PBEsol run on hexagonal SnGe (space group P63mc, #186) finished: unit-cell volume = 114.2 Å³, number of atoms in the cell = 4
HSE06 run on cubic PdCoIn2 (space group Fm-3m, #225) finished: unit cell volume = 273.9 Å³, number of atoms in the cell = 16
PBEsol run on tetragonal Ba3GeS4 (space group P4/mmm, #123) finished: unit cell volume (8 atoms) = 234.6 Å³, volume per atom = 29.33 Å³
r2SCAN run on Ni2N (space group P42/mnm) finished: volume of the conventional unit cell (Z = 2) = 57.36 Å³